Computed values

zincblende beryllium selenide (#216), under an applied pressure of 5 GPa / DFT-r2SCAN / static relative permittivity: 7.2
hexagonal lead niobium sulfide PbNb₃S₆ (#193) / HSE06 + spin-orbit coupling / intrinsic σ/τ along the a axis at room temperature: 170 ×10¹⁸ per Ω m s / intrinsic σ/τ along the a axis at 600 K: 160 ×10¹⁸ per Ω m s / intrinsic σ/τ along the a axis at 900 K: 160 ×10¹⁸ per Ω m s / intrinsic electrical conductivity in the c direction divided by the relaxation time at room temperature: 4.9 ×10¹⁸ per Ω m s / intrinsic electrical conductivity in the c direction divided by the relaxation time at 600 K: 4.9 ×10¹⁸ per Ω m s / intrinsic electrical conductivity in the c direction divided by the relaxation time at 900 K: 4.9 ×10¹⁸ per Ω m s
orthorhombic CrPo₂ (#58) / r2SCAN+rVV10 / resistivity–mean free path product along the worst axis: 33.4 ×10⁻¹⁶ Ω m²
monoclinic CuMgSi₂O₆ (#15) / r2SCAN+U / antiferromagnetic-to-paramagnetic transition temperature: 10 K / mean-field estimate of the ordering temperature: 16 K / Θ_CW: 1.9 K / energy width of the spin-wave spectrum: 13 meV / maximum spin-wave velocity: 2.8 km/s / slowest magnon speed: 1.5 km/s
monoclinic C₁₄H₁₂Cl₄Sn (#15) / DFT-HSE06 / calculated band gap: 3.73 eV
TaF5 (C2/m) / r2SCAN+rVV10 / E above hull: 0.0 meV atom⁻¹ / cohesive energy: 5.62 eV/atom / density: 5.77 g cm⁻³ / formation energy with SOC: -3.485 eV/atom [experiment: density 5 g/cm³, formation enthalpy -1903.7 kJ/mol (298 K)]
trigonal SrCdSbH (#156) / DFT (LDA) / calculated min. direct gap: 1.369 eV
hexagonal Ca₃V₂O₃S₄ (#173) / DFT-r2SCAN / rigidity modulus: 16.9 GPa / modulus of elasticity: 46.4 GPa / Poisson ratio: 0.37 / density: 3.09 g cm⁻³ / bulk modulus −V(∂P/∂V): 60.4 GPa / universal anisotropy factor A_U: 0.68
cubic Cu₃Au(100)/PbFCl-type LaSF(001) junction / r2SCAN+rVV10 / minimum atom–atom distance between film and substrate: 2.36 Å / interfacial dipole: 0.0296 eV
tribasic lead sulfate (Pb₄O₂(SO₄)(OH)₂) / r2SCAN+rVV10 shifted to the HSE06 gap / principal refractive index at 589 nm (axis inclined 14° to c): 2.04 / index of refraction at 589 nm approximately perpendicular to the bc-plane: 2.11 / principal refractive index at 589 nm (4° from b): 2.13
orthorhombic vanadium chromium boride VCrB₄ (#71) / DFT-r2SCAN / E_f: -0.55 eV/atom
tetragonal intermetallic CaYAg₂ (#123) / DFT-r2SCAN / CIELAB lightness L*: 73 / CIELAB a*: -6 / yellowness (b*): 11 / C* value in CIELAB color space: 13
cubic intermetallic TaVCrRu (#216), 99Ru Mössbauer spectroscopy / DFT-r2SCAN / ruthenium isomer shift referenced to metallic ruthenium: 0.21 mm/s / ruthenium nuclear quadrupole coupling e²Qq: 0.00 mm/s
monoclinic Cu₂Ga₂Se₃S (#5), F incorporated on the S sublattice (F_{S}), growth conditions giving the lowest defect formation energy / r2SCAN with HSE06 band edges / formation energy with the Fermi level at midgap: 1.58 eV
beta-tin(II) tetraborate, H at an interstitial site (Hᵢ) / DD-RSH-CAM / charge-state transition level (1+/1-) referenced to the VBM: 3.96 eV / charge-state transition level (1+/1-) under the CBM: 1.93 eV
MgNiTh2N4 (Pmm2) / HSE12s / atomic volume: 14.9 Å^3/atom
C10H16O4S2 (P-1) / r2SCAN+rVV10 / mean Bader atomic volume of carbon: 7.7 Å^3 / mean Bader atomic volume of hydrogen: 5.9 Å^3 / mean Bader atomic volume of oxygen: 15.3 Å^3 / mean Bader atomic volume of sulfur: 25.0 Å^3
trigonal In₄Ga₂AsSb₅ (#156), Hg incorporated on the In sublattice (Hg_{In}) (site 2 of 4), site fraction 1/12 / DFT-r2SCAN (remark: doubtful) / total spin moment m_s of the cell: 0.095 μB / maximum spin magnetic moment on a single atom: 0.011 μB
ZnF₂(100) covered by W(110) / r2SCAN+rVV10 (remark: the interface didn't stay intact) / interlayer distance at the interface: 1.41 Å
cubic intermetallic ZnAg₃ (#221) / DFT-r2SCAN / minimum optical phonon frequency ω_min at the Γ point (imaginary modes negative): 97.97 1/cm
trigonal ordered Ba₀.₂₅Sr₀.₇₅Zn₂ (#156) / DFT-r2SCAN (remark: metallic, and in good metals electrons carry most of the heat) / ratio of bulk to shear moduli (K/G): 1.87 / longitudinal speed of sound: 3.42 km/s / transverse elastic wave velocity v_t: 1.91 km/s / mean sound speed: 2.12 km/s / characteristic Debye temperature Θ: 223 K / minimum lattice contribution to the thermal conductivity: 0.50 W/m-K
monoclinic hafnium niobium nitride Hf₅NbN₆ (#12) / DFT-r2SCAN / real part of the dielectric function at 633 nm: -21 / absorptive part ε_2 of the complex permittivity for 633 nm light: 9.4
Y2Ni17 (P63/mmc) / DFT-r2SCAN / nearest-neighbour Ni–Ni distance: 2.32 Å / shortest Y–Ni bond length: 2.80 Å
cubic rubidium europium fluoride RbEu₃F₁₀ (#225), temp. 300 K / DFT-r2SCAN / phonon frequency below which 50% of the heat is carried: 46 1/cm / phonon frequency below which 90% of the heat is carried: 129 1/cm